r²SCAN run on anatase (TiO2) finished: thermal pressure at 300 K (a) = 4.2 MPa/K, thermal pressure at 300 K (b) = 4.2 MPa/K, thermal pressure at 300 K (c) = 3.0 MPa/K
r²SCAN run on BaAgSeF (#129) finished: thermal pressure at 300 K (a) = 3.7 MPa/K, thermal pressure at 300 K (b) = 3.7 MPa/K, thermal pressure at 300 K (c) = 2.8 MPa/K
r²SCAN run on YScO3 (Ibca) finished: thermal pressure at 300 K (a) = 3.5 MPa/K, thermal pressure at 300 K (b) = 3.7 MPa/K, thermal pressure at 300 K (c) = 3.6 MPa/K
r²SCAN run on WC-type NbN (P-6m2) finished: thermal pressure at 300 K (a) = 4.2 MPa/K, thermal pressure at 300 K (b) = 4.2 MPa/K, thermal pressure at 300 K (c) = 4.5 MPa/K
r²SCAN run on BaSrTa2O7 (Immm) finished: thermal pressure at 300 K (a) = 3.3 MPa/K, thermal pressure at 300 K (b) = 3.5 MPa/K, thermal pressure at 300 K (c) = 3.1 MPa/K
r²SCAN run on Ca2HfO4 (Pbam) finished: thermal pressure at 300 K (a) = 4.2 MPa/K, thermal pressure at 300 K (b) = 3.5 MPa/K, thermal pressure at 300 K (c) = 4.1 MPa/K